First-principles data

ordered SbOBr₀.₅Cl₀.₅ (space group P4mm, no. 99) by r2SCAN+rVV10 -> density-of-states mass of conduction electrons 0.42 mₑ, effective density of states in the conduction band at 300 K 6.9e+18 per cm³, gap to the next-higher conduction band 0.37 eV, valence-band hole effective mass 0.92 mₑ, hole density-of-states effective mass 3.0 mₑ, 300 K effective density of valence-band states NV 1.3e+20 per cm³
CsHoIn2Br6 (space group R3) by r2SCAN+rVV10 -> density-of-states mass of conduction electrons 3.3 mₑ, effective density of states in the conduction band at 300 K 1.5e+20 per cm³, gap to the next-higher conduction band 0.23 eV, valence-band hole effective mass 2.2 mₑ, hole density-of-states effective mass 2.0 mₑ, 300 K effective density of valence-band states NV 7.4e+19 per cm³
Mg₃MnN₃ (space group Cmcm, no. 63) by DFT-r2SCAN -> density-of-states mass of conduction electrons 4.8 mₑ, effective density of states in the conduction band at 300 K 2.7e+20 per cm³, spacing of the two lowest conduction bands in the spin channel of the CBM 0.01 eV, valence-band hole effective mass 0.79 mₑ, hole density-of-states effective mass 4.9 mₑ, 300 K effective density of valence-band states NV 2.7e+20 per cm³
Eu₄OBr₆ (space group P6₃mc, no. 186) by r2SCAN+rVV10 -> density-of-states mass of conduction electrons 0.20 mₑ, effective density of states in the conduction band at 300 K 2.3e+18 per cm³, spacing of the two lowest conduction bands in the spin channel of the CBM 0.18 eV, exchange splitting between the conduction band minima of the two spin channels 0.46 eV, hole density-of-states effective mass 17 mₑ, 300 K effective density of valence-band states NV 1.7e+21 per cm³
Sn2OF2 (space group C2/m) by r2SCAN+rVV10 -> density-of-states mass of conduction electrons 0.90 mₑ, effective density of states in the conduction band at 300 K 2.1e+19 per cm³, gap to the next-higher conduction band 0.88 eV, valence-band hole effective mass 1.1 mₑ, hole density-of-states effective mass 3.6 mₑ, 300 K effective density of valence-band states NV 1.7e+20 per cm³
In₂GaCl₃ (space group P-1, no. 2) by r2SCAN+rVV10 -> density-of-states mass of conduction electrons 0.69 mₑ, effective density of states in the conduction band at 300 K 1.4e+19 per cm³, gap to the next-higher conduction band 0.03 eV, valence-band hole effective mass 0.40 mₑ, hole density-of-states effective mass 0.78 mₑ, 300 K effective density of valence-band states NV 1.7e+19 per cm³
SrCmIO6 (space group P-31c) by DFT-r2SCAN -> density-of-states mass of conduction electrons 0.63 mₑ, effective density of states in the conduction band at 300 K 1.3e+19 per cm³, spacing of the two lowest conduction bands in the spin channel of the CBM 0.42 eV, valence-band hole effective mass 12 mₑ, hole density-of-states effective mass 14 mₑ, 300 K effective density of valence-band states NV 1.4e+21 per cm³
C₈H₁₁BF₄N₆O₂ (space group P-1, no. 2) by r2SCAN+rVV10 -> density-of-states mass of conduction electrons 10 mₑ, effective density of states in the conduction band at 300 K 8.4e+20 per cm³, gap to the next-higher conduction band 0.27 eV, valence-band hole effective mass 5.9 mₑ, hole density-of-states effective mass 6.4 mₑ, 300 K effective density of valence-band states NV 4.1e+20 per cm³
CsTaSBr₄ (space group C2, no. 5) by r2SCAN+rVV10 -> density-of-states mass of conduction electrons 1.9 mₑ, effective density of states in the conduction band at 300 K 6.5e+19 per cm³, gap to the next-higher conduction band 0.68 eV, valence-band hole effective mass 2.7 mₑ, hole density-of-states effective mass 7.0 mₑ, 300 K effective density of valence-band states NV 4.6e+20 per cm³
Mg₃FeO₄ (space group Fmmm, no. 69) by r2SCAN+U -> density-of-states mass of conduction electrons 0.91 mₑ, effective density of states in the conduction band at 300 K 2.2e+19 per cm³, spacing of the two lowest conduction bands in the spin channel of the CBM 0.07 eV, valence-band hole effective mass 6.7 mₑ, hole density-of-states effective mass 6.1 mₑ, 300 K effective density of valence-band states NV 3.8e+20 per cm³
BaBiAlSe4 (space group P21/m) by r2SCAN+rVV10 -> density-of-states mass of conduction electrons 1.9 mₑ, effective density of states in the conduction band at 300 K 6.6e+19 per cm³, gap to the next-higher conduction band 0.13 eV, valence-band hole effective mass 0.89 mₑ, hole density-of-states effective mass 1.9 mₑ, 300 K effective density of valence-band states NV 6.4e+19 per cm³
triclinic cerium pentaphosphate by r2SCAN+U -> density-of-states mass of conduction electrons 25 mₑ, effective density of states in the conduction band at 300 K 3.2e+21 per cm³, spacing of the two lowest conduction bands in the spin channel of the CBM 0.00 eV, exchange splitting between the conduction band minima of the two spin channels 0.87 eV, hole density-of-states effective mass 17 mₑ, 300 K effective density of valence-band states NV 1.8e+21 per cm³
C₁₇H₁₇ClN₂O (space group P-1, no. 2) by r2SCAN+rVV10 -> density-of-states mass of conduction electrons 6.9 mₑ, effective density of states in the conduction band at 300 K 4.5e+20 per cm³, gap to the next-higher conduction band 0.00 eV, valence-band hole effective mass 12 mₑ, hole density-of-states effective mass 7.5 mₑ, 300 K effective density of valence-band states NV 5.1e+20 per cm³
Sm₂ThS₅ (space group Pnma, no. 62) by DFT-r2SCAN -> density-of-states mass of conduction electrons 0.75 mₑ, effective density of states in the conduction band at 300 K 1.6e+19 per cm³, gap to the next-higher conduction band 0.36 eV, valence-band hole effective mass 1.0 mₑ, hole density-of-states effective mass 2.2 mₑ, 300 K effective density of valence-band states NV 8.3e+19 per cm³
Mg₆Pb₂Ge (space group Immm, no. 71) by DFT-r2SCAN -> density-of-states mass of conduction electrons 0.48 mₑ, effective density of states in the conduction band at 300 K 8.3e+18 per cm³, gap to the next-higher conduction band 0.17 eV, valence-band hole effective mass 0.23 mₑ, hole density-of-states effective mass 0.61 mₑ, 300 K effective density of valence-band states NV 1.2e+19 per cm³
LiThAsO (space group P4/nmm, no. 129) by DFT-r2SCAN -> density-of-states mass of conduction electrons 0.75 mₑ, effective density of states in the conduction band at 300 K 1.6e+19 per cm³, gap to the next-higher conduction band 0.50 eV, valence-band hole effective mass 0.35 mₑ, hole density-of-states effective mass 0.91 mₑ, 300 K effective density of valence-band states NV 2.2e+19 per cm³
calcium metagermanate wollastonite by DFT-r2SCAN -> density-of-states mass of conduction electrons 0.46 mₑ, effective density of states in the conduction band at 300 K 7.9e+18 per cm³, gap to the next-higher conduction band 1.48 eV, valence-band hole effective mass 12 mₑ, hole density-of-states effective mass 9.4 mₑ, 300 K effective density of valence-band states NV 7.2e+20 per cm³
CaInF₅ (space group C2/c, no. 15) by DFT-r2SCAN -> density-of-states mass of conduction electrons 0.65 mₑ, effective density of states in the conduction band at 300 K 1.3e+19 per cm³, gap to the next-higher conduction band 2.24 eV, valence-band hole effective mass 7.4 mₑ, hole density-of-states effective mass 7.5 mₑ, 300 K effective density of valence-band states NV 5.2e+20 per cm³
RbIn₂TaBr₈ (space group P2/m, no. 10) by r2SCAN+rVV10 -> density-of-states mass of conduction electrons 2.9 mₑ, effective density of states in the conduction band at 300 K 1.2e+20 per cm³, gap to the next-higher conduction band 0.07 eV, valence-band hole effective mass 0.50 mₑ, hole density-of-states effective mass 1.2 mₑ, 300 K effective density of valence-band states NV 3.1e+19 per cm³
CsKPuF₆ (space group P-31c, no. 163) by DFT-r2SCAN -> density-of-states mass of conduction electrons 25 mₑ, effective density of states in the conduction band at 300 K 3e+21 per cm³, spacing of the two lowest conduction bands in the spin channel of the CBM 0.00 eV, exchange splitting between the conduction band minima of the two spin channels 0.96 eV, hole density-of-states effective mass 24 mₑ, 300 K effective density of valence-band states NV 2.9e+21 per cm³
CaRhF₅ (space group C2/c, no. 15) by DFT-r2SCAN -> density-of-states mass of conduction electrons 5.5 mₑ, effective density of states in the conduction band at 300 K 3.3e+20 per cm³, gap to the next-higher conduction band 1.15 eV, valence-band hole effective mass 6.2 mₑ, hole density-of-states effective mass 8.7 mₑ, 300 K effective density of valence-band states NV 6.5e+20 per cm³
Na₂NiGaO₄ (space group P2/m, no. 10) by r2SCAN+U -> density-of-states mass of conduction electrons 1.8 mₑ, effective density of states in the conduction band at 300 K 6.2e+19 per cm³, exchange splitting between the conduction band minima of the two spin channels 1.76 eV, valence-band hole effective mass 2.2 mₑ, hole density-of-states effective mass 3.0 mₑ, 300 K effective density of valence-band states NV 1.3e+20 per cm³
C₃₅H₂₇N₃O₂ (space group C2, no. 5) by r2SCAN+rVV10 -> density-of-states mass of conduction electrons 9.3 mₑ, effective density of states in the conduction band at 300 K 7.1e+20 per cm³, gap to the next-higher conduction band 0.10 eV, valence-band hole effective mass 6.9 mₑ, hole density-of-states effective mass 5.9 mₑ, 300 K effective density of valence-band states NV 3.6e+20 per cm³
Ba₂Sr(AsO₄)₂ (space group R-3m, no. 166) by DFT-r2SCAN -> density-of-states mass of conduction electrons 0.43 mₑ, effective density of states in the conduction band at 300 K 7.2e+18 per cm³, gap to the next-higher conduction band 0.75 eV, valence-band hole effective mass 3.6 mₑ, hole density-of-states effective mass 6.2 mₑ, 300 K effective density of valence-band states NV 3.9e+20 per cm³